MgCdZn$_{4}$O$_{6}$ [R3] was studied in PBE, where its unit cell volume (hexagonal axes) equals 469.8 Å³, its number of atoms in the cell equals 36 and its volume per atom equals 13.05 Å³.
CaGa9ZrO15(BO3) [P63/m] was studied in r2SCAN, where its unit cell volume (60 atoms) equals 615.6 Å³.